Simulation summary

La2RuZn [Amm2]; r2SCAN; ρ × λ (worst axis) 28.3 ×10⁻¹⁶ Ω m²
C24H32O5 [#1]; r2SCAN + spin-orbit coupling; SOC-induced valence-band spin splitting 0.00 meV; conduction band spin-splitting energy 0.00 meV
Sn0.5Ti0.5S2 [#227], randomly substituted solid solution; r2SCAN; V/N 21.9 A^3/atom
skutterudite BaFe4Sb12; r2SCAN; total magnetic moment per atom 0.00 μ_B/atom
aluminum iridium fluoride Al4IrF15 [#167]; r2SCAN; calculated band gap 3.15 eV
ClPbTeTl [#160]; MGGAC (remark: doubtful); electron effective mass m* 0.47 m0
VCrC [P21/c]; r2SCAN; elastic constant C11 371 GPa; elastic constant C12 94.5 GPa; elastic constant C13 116 GPa; elastic constant C22 367 GPa; elastic constant C23 121 GPa; elastic constant C33 399 GPa
C8H9F8N4NiSb [#129]; r2SCAN+rVV10; me* in the ab plane 2.5 m0